First-principles data

Within r²SCAN, the Hf-V-Mo compound HfV2Mo (space group Immm, no. 71) (remark: metallic, and in good metals electrons carry most of the heat) is found to have a B/G of 2.06, a vl of 4.70 km s⁻¹, a transverse acoustic velocity of 2.55 km s⁻¹, an average sound velocity of 2.84 km s⁻¹, a Debye characteristic temperature of 333 K and a minimum lattice thermal conductivity κ_min of 0.84 W m⁻¹ K⁻¹.

Within r²SCAN, calcium gallium phosphide (Ca3GaP3) (space group Pnma, no. 62) is found to have a B/G of 1.53, a vl of 5.88 km s⁻¹, a transverse acoustic velocity of 3.47 km s⁻¹, an average sound velocity of 3.85 km s⁻¹, a Debye characteristic temperature of 404 K and a minimum lattice thermal conductivity κ_min of 0.89 W m⁻¹ K⁻¹.

Within r²SCAN+U, cesium rubidium manganese oxide (Cs2RbMnO4) (space group Imm2, no. 44) is found to have a B/G of 2.07, a vl of 3.10 km s⁻¹, a transverse acoustic velocity of 1.68 km s⁻¹, an average sound velocity of 1.87 km s⁻¹, a Debye characteristic temperature of 197 K and a minimum lattice thermal conductivity κ_min of 0.45 W m⁻¹ K⁻¹.

BaAg2ZrS4 (space group I222) was studied in r²SCAN+rVV10, where its B/G equals 3.09, its vl equals 3.55 km s⁻¹, its transverse acoustic velocity equals 1.69 km s⁻¹, its average sound velocity equals 1.90 km s⁻¹, its Debye characteristic temperature equals 194 K and its minimum lattice thermal conductivity κ_min equals 0.45 W m⁻¹ K⁻¹.

the Y-Zr-Zn compound YZrZn4 (space group Pmmm, no. 47) was studied in r²SCAN (remark: metallic, and in good metals electrons carry most of the heat), where its B/G equals 1.61, its vl equals 5.02 km s⁻¹, its transverse acoustic velocity equals 2.93 km s⁻¹, its average sound velocity equals 3.25 km s⁻¹, its Debye characteristic temperature equals 367 K and its minimum lattice thermal conductivity κ_min equals 0.87 W m⁻¹ K⁻¹.

Within r²SCAN, ordered RuGa0.75Al0.25 (space group Pmmm, no. 47) (remark: metallic, and in good metals electrons carry most of the heat) is found to have a B/G of 2.09, a vl of 6.11 km s⁻¹, a transverse acoustic velocity of 3.30 km s⁻¹, an average sound velocity of 3.69 km s⁻¹, a Debye characteristic temperature of 462 K and a minimum lattice thermal conductivity κ_min of 1.3 W m⁻¹ K⁻¹.

SrAg2SnSe2S2 (space group C2, no. 5) was studied in r²SCAN+rVV10, where its B/G equals 2.89, its vl equals 3.44 km s⁻¹, its transverse acoustic velocity equals 1.67 km s⁻¹, its average sound velocity equals 1.88 km s⁻¹, its Debye characteristic temperature equals 192 K and its minimum lattice thermal conductivity κ_min equals 0.44 W m⁻¹ K⁻¹.

potassium hafnium oxide (K4Hf5O12) (space group P-3m1, no. 164) was studied in r²SCAN, where its B/G equals 2.24, its vl equals 5.85 km s⁻¹, its transverse acoustic velocity equals 3.09 km s⁻¹, its average sound velocity equals 3.46 km s⁻¹, its Debye characteristic temperature equals 424 K and its minimum lattice thermal conductivity κ_min equals 1.1 W m⁻¹ K⁻¹.

Within r²SCAN+rVV10, SnTeS4 (space group P2/m) is found to have a B/G of 1.70, a vl of 3.66 km s⁻¹, a transverse acoustic velocity of 2.10 km s⁻¹, an average sound velocity of 2.33 km s⁻¹, a Debye characteristic temperature of 241 K and a minimum lattice thermal conductivity κ_min of 0.53 W m⁻¹ K⁻¹.

Within r²SCAN+rVV10, ordered AlSb0.5As0.5 (space group I-42d, no. 122) is found to have a B/G of 1.76, a vl of 5.38 km s⁻¹, a transverse acoustic velocity of 3.06 km s⁻¹, an average sound velocity of 3.40 km s⁻¹, a Debye characteristic temperature of 343 K and a minimum lattice thermal conductivity κ_min of 0.73 W m⁻¹ K⁻¹.

CaScSe2 (space group P4/nmm) was studied in r²SCAN (remark: metallic, and in good metals electrons carry most of the heat), where its B/G equals 1.55, its vl equals 5.28 km s⁻¹, its transverse acoustic velocity equals 3.11 km s⁻¹, its average sound velocity equals 3.45 km s⁻¹, its Debye characteristic temperature equals 361 K and its minimum lattice thermal conductivity κ_min equals 0.79 W m⁻¹ K⁻¹.

Within r²SCAN, SrB12H12 (space group P31c, no. 159) is found to have a B/G of 1.78, a vl of 4.94 km s⁻¹, a transverse acoustic velocity of 2.80 km s⁻¹, an average sound velocity of 3.12 km s⁻¹, a Debye characteristic temperature of 434 K and a minimum lattice thermal conductivity κ_min of 1.3 W m⁻¹ K⁻¹.